Calculated properties

- GeS (Pmma): r2SCAN+rVV10 4s-projected electron count per Ge site in the occupied bands 1.3, band center ε_4s − EF of occupied Ge states -10.21 eV, 4p-projected electron count per Ge site in the occupied bands 2.4, 3p-projected electron count per S site in the occupied bands 4.5, band center ε_3p − EF of occupied S states -3.72 eV